First-principles data

With r2SCAN+rVV10, we obtain for CuZrF<sub>6</sub>·4H<sub>2</sub>O (P2<sub>1</sub>/c, monoclinic) a unit cell volume of 390.0 Å³ and a number of formula units Z of 2.
Calculations on Cs<sub>2</sub>PbSn (C2/c, monoclinic) with r2SCAN yield a unit cell volume of 1610 Å³ and a number of formula units Z of 8.
With r2SCAN, we obtain for BaNb<sub>2</sub>O<sub>6</sub> (P4/mmm, tetragonal) a cell volume (Z = 1) of 127.7 Å³ and a volume per atom of 14.19 Å³.
Calculations on ScAgAu (I4mm, tetragonal) with BEEF-vdW yield a unit cell volume of 115.6 Å³, a number of atoms in the cell of 6 and a volume per atom of 19.27 Å³.
Calculations on LaPd<sub>3</sub>S<sub>4</sub> (Pm-3n, cubic) with r2SCAN yield a unit-cell volume (Z = 2) of 309.9 Å³.
Calculations on RbLiTa<sub>2</sub>O<sub>6</sub> (Fm-3m, cubic) with PBE yield a unit-cell volume of 517.2 Å³, a number of formula units Z of 4 and a volume per atom of 12.93 Å³.
With PET-OMat-S (machine-learned potential), we obtain for Ru3Ni2Cu (P4mm) a unit cell volume (6 atoms) of 75.67 Å³.
Calculations on Co<sub>2</sub>TiO<sub>5</sub> (Cmcm, orthorhombic) with PBE+U yield a unit cell volume of 331.2 Å³ and a number of atoms in the cell of 32.